DFT results

When C12H12N4O2S in P-1 is calculated with r2SCAN+rVV10, the mean Bader charge (C) is 0.27 e, the mean Bader charge (H) is 0.10 e, the mean Bader charge (O) is -0.54 e, the mean Bader charge (N) is -0.91 e and the mean Bader charge (S) is 0.28 e.

When Ti3V2Mo3 in Immm is calculated with r²SCAN, the interband ε2 (0.5 eV) is 130, the interband ε2 (0.75 eV) is 69, the interband ε2 (1 eV) is 43, the interband ε2 (1.25 eV) is 32, the interband ε2 (1.5 eV) is 30 and the interband ε2 (2 eV) is 27.

We ran HSE06 on CrSrBa2N4 in No. 59 and found that its computed band gap is 1.96 eV.

When the (01-1) surface plane of Nb4CdCuBr4F24 in No. 2 is calculated with r2SCAN+rVV10, the surface energy is 0.16 J/m².

We ran r²SCAN on the V_Al defect in a-Al18.18O63.64Zr18.18 (EF = 0 at the VBM, Al reference state: fcc crystal, averaged over sites) (remark: the same calculation in HSE06 failed its lab check; a learned potential made the glass) and found that its formation energy (charge -1) is 11.03 eV, its formation energy (charge -2) is 12.09 eV and its formation energy (charge -3) is 13.19 eV.

When LaIrAl2 in Cmcm is calculated with r²SCAN, the states at the Fermi level per eV per atom of its element (La 5d) is 1.02, the states at the Fermi level per eV per atom of its element (La 4f) is 0.084, the states at the Fermi level per eV per atom of its element (Ir 5d) is 0.38 and the states at the Fermi level per eV per atom of its element (Al 3p) is 0.52.

We ran MS-PBEl on the (110) surface plane of AuFeSb4 in No. 10 (12.5 Å thick film) (remark: doubtful: it includes the strain energy of another functional's geometry) and found that its surface energy is 0.56 J/m².

When HgTlNaF6 in No. 102 is calculated with r²SCAN, the electrons per atom (filled shells, Tl 6s) is 0.6, the band centre from the valence band top (filled shells, Tl 6s) is -5.17 eV, the electrons per atom (filled shells, Tl 6p) is 0.5, the band centre from the valence band top (filled shells, Tl 6p) is -2.91 eV, the electrons per atom (filled shells, Hg 5d) is 9.9 and the band centre from the valence band top (filled shells, Hg 5d) is -3.49 eV.